Simulation summary

According to r2SCAN with HSE06 band edges, a K dopant on a Ba site in Ba8Al10O41B12 (P-1) (lattice site 2i, frac. coords [0.28, 0.45, 0.86]) (remark: further charges may be stable) has a ZPL of the conduction-band-to-defect transition (initial charge state 0) of 4.39 eV, a relaxation energy for electron capture in charge state 0 of 1.77 eV, an average phonon energy for electron capture in charge state 0 of 79 meV, a lower limit of the Huang-Rhys parameter for electron capture at q = 0 of 22.2, a classical nonradiative multiphonon (NMP) barrier for electron capture in charge state 0 of 0.97 eV and an emission maximum assuming radiative electron capture by a center of charge 0 of 2.62 eV.
At the DFT-r2SCAN level, YMg3Au4 intermetallic (P4/mmm) shows a calculated band gap Eg of 0.00 eV.
At the HLE17 level, SiO2 (Cc) (+4.5% shear strain between [010] and [001]) shows an electron effective mass of 0.60 mₑ. Measurements on SiO2 (amorphous) find an electron mass of 0.5 m_e (film, tunnelling effective mass, thermally grown thin oxide, Fowler-Nordheim tunnelling).
According to DFT-r2SCAN, ZrRhIrPt intermetallic (Pmmm) has a calculated band gap including spin-orbit coupling of 0.00 eV.
At the DFT-r2SCAN level, Ti11Se4 (titanium selenide) (C2/m) (remark: metallic, and in good metals electrons carry most of the heat) shows a Pugh's ratio B/G of 1.73, a P-wave velocity VP of 6.22 km/s, a vt of 3.56 km/s, a mean acoustic wave velocity of 3.95 km/s, a characteristic Debye temperature Θ of 461 K and a minimal lattice thermal conductivity (k_min) of 1.1 W/(m K).
At the DFT-r2SCAN level, a Fe2GeAs(100) slab (P21/c) shows a surface energy per unit area of 1.05 J/m².
At the DFT-r2SCAN level, InGa3N4 (Cm) shows a mean atomic volume of 12.4 Å^3/atom.
According to DFT-HSE06, tungsten trioxide (Pm-3m) has an ion-clamped dielectric constant of 6.75, a refr. index of 2.60, a birefringence of 0.000, a sub-gap reflectivity R of 0.197 and an electronic polarisability of 8.59 Å³ per formula unit. In experiments on WO3 (P21/c), the electronic permittivity is 5 (300 K), the refractive index is 2.5 (single crystal, 298 K, mean of principal indices, modified Chaulnes method) and the size of the birefringence is 0.42 (single crystal, 298 K, maximum birefringence, modified Chaulnes method).
According to r2SCAN+U, K2NiZr2F12·6H2O (P21/c) has a calculated band gap Eg of 5.16 eV.
According to DFT-r2SCAN, BaSi2B2O8 (Pnma) has an electron Fröhlich coupling constant of 2.57, an electron polaron binding energy Ep of 177 meV, an effective mass of the electron polaron of 0.89 mₑ, a hole Fröhlich coupling constant of 12.3 and an effective LO phonon energy ħω_LO of 66 meV.
At the DFT-r2SCAN level, a substitutionally disordered alloy of Cu3Sb0.375As0.625S4 (I-42m) shows a mixing enthalpy ΔH_mix of 2.4 meV per atom, a regular-solution interaction parameter of 0.081 eV per shared site, a density ρ of 4.59 g/cm3 and a departure of the cell volume from Vegard's law (positive if larger) of 0.0 %.
At the DFT-r2SCAN level, ScTiCu4 intermetallic (P4/mmm) shows a modulus of rigidity (G) of 51.7 GPa, an elastic modulus (E) of 137 GPa, a transverse contraction ratio of 0.33, a density ρ of 6.88 g/cm3, a bulk modulus of 131 GPa and a universal anisotropy index A^U of 3.5.
At the DFT-r2SCAN level, MgRuO4 (magnesium ruthenium oxide) (P2/c) shows a largest local spin moment inside an integration sphere of 0.82 μB.
At the DFT-r2SCAN level, HfPd4Pt4 intermetallic (I4/mmm) shows a minimum Pt–Pt interatomic distance of 2.76 Å and a nearest-neighbour bond length d(Hf–Pd) of 2.77 Å.
At the DFT-HSE06 level, a P dopant on a S site in antimony trisulfide (P-1) (lattice site 2i, frac. coords [0.28, 0.43, 0.61]) shows a (+1/−1) CTL above the VBM of 1.18 eV and a (+1/−1) CTL below the CBM of 1.26 eV.
At the r2SCAN+rVV10 with HSE06 band edges level, a N dopant on a Se site in antifluorite sodium selenide shows a ZPL energy for hole capture by the -1 charge state of 2.33 eV, a reorganisation energy λ for hole capture by a centre of charge -1 of 0.60 eV, an average vibrational quantum for hole capture by a center of charge -1 of 25 meV, a lower-bound estimate of the Huang–Rhys parameter S for hole trapping in charge state -1 of 23.5, a classical energy barrier for hole capture by multiphonon emission at charge -1 of 1.25 eV and a PL peak position for radiative hole capture by the -1 charge state of 1.73 eV.
According to r2SCAN+U+rVV10, KMgTiCl6 (potassium magnesium titanium chloride) (C2/c) (300 K) has a median heat-carrier speed in the least thermally conductive direction of 1.1 km/s and a median lifetime of heat-carrying phonons along the direction of lowest thermal conductivity of 3.1 ps.
According to r2SCAN+rVV10 with HSE06 band edges, Se vacancy in BiSiSe3 (R-3) (in the growth that favours it most) (remark: further charges may be stable) has an energy of formation for net charge +2 with the electron chemical potential at the VBM of 1.46 eV, an energy of formation for net charge +1 with the electron chemical potential at the VBM of 1.53 eV, an energy of formation for net charge 0 with the electron chemical potential at the VBM of 1.62 eV, an energy of formation for net charge -2 with the electron chemical potential at the VBM of 3.12 eV, an energy of formation for net charge -3 with the electron chemical potential at the VBM of 4.73 eV and an energy of formation for net charge -4 with the electron chemical potential at the VBM of 6.21 eV.
At the HSEsol, of the electrons alone, at long wavelengths level, TiPo3O8 (Ia-3) shows a refr. index of 2.428 and a birefringence of 0.000.
At the r2SCAN+rVV10 shifted to the HSE06 gap level, LiH2I (Cmcm) shows a long-wavelength index of refraction of 1.73, an ion-clamped dielectric constant of 3.00, a 589 nm refractive index of 1.77, a birefringence in the long-wavelength limit of 0.068, a birefringence value (Δn) at λ = 589 nm of 0.073 and a V-number of 30.
According to DFT-r2SCAN, Mg2Ga5Al2 (P-1) has a wavelength of the reflectance dip of 520 nm and a R at the reflectance dip of 75 %.
At the DFT-HSE06 level, NiSi2(110)/Si(110) interface with B substituted for Si (incorporated dose: 1.59x10^14 at/cm2) (remark: a nearly equal site gives another shift; an idealized interface; the same calculation in r2SCAN failed its lab check) shows an electron SBH of 0.89 eV and a Schottky barrier height for holes of 0.26 eV.
At the r2SCAN+U+rVV10 level, Rb2TlTiCl6 (Pmmn) shows an E_form of -1.90 eV/atom.
According to DFT-r2SCAN, BiY2FeO6 (bismuth yttrium iron oxide) (R3) (remark: not the ground state) has a C33 of 139.6 GPa, a C44 of 52.90 GPa, a largest on-site spin moment of 4.003 μB, a Poisson's ratio (Hill) of 0.340, an aggregate compressional wave velocity VP of 5.641 km/s and a S-wave velocity of the polycrystalline material of 2.776 km/s.
According to DFT-HSE06, LiSrLaTeO6 (F-43m) has a calculated minimum direct band gap of 5.54 eV, a calculated band gap including spin-orbit coupling of 5.54 eV and a calculated lowest direct energy gap with spin–orbit effects of 5.54 eV.
At the DFT-HSE06 level, Na2PtSe2 (Cmc21) (+1.2% uniaxial strain along [010]) shows a mean atomic volume of 22.9 Å^3/atom.
According to DFT-HSE06, glassy Si0.49Al0.45Ti0.06O0.963N0.542 (remark: a learned potential made the glass) has a calculated bandgap with tail states of 3.686 eV.
According to DFT-r2SCAN, Ti2Ir9Zn intermetallic (P4/mmm) has a density of states at the Fermi level with spin-orbit coupling of 0.91 per eV per atom and a cohesive energy including spin-orbit coupling of 6.20 eV/atom.
At the DFT-r2SCAN level, Y2RhZn16 intermetallic (R3m) shows a ρλ along the worst axis of 23.0 ×10⁻¹⁶ Ω m².
At the DFT-r2SCAN level, Hf2Ir2Au intermetallic (P4/mbm) shows a mean atomic volume of 18.0 Å^3/atom.
According to HSE06+SOC, conduction-band electrons in rubidium tetrafluoroborate (Pnma) has a peak τ-scaled power factor σS²/τ at 600 K of 8.8 ×10¹⁰ W/(m K² s) and a peak τ-scaled power factor σS²/τ at 900 K of 16 ×10¹⁰ W/(m K² s).
At the DFT-r2SCAN level, Sr3NbO6 (strontium niobium oxide) (P21/c) (remark: has imaginary modes; without LO-TO splitting) shows a top zone-centre optical mode of 715 cm-1.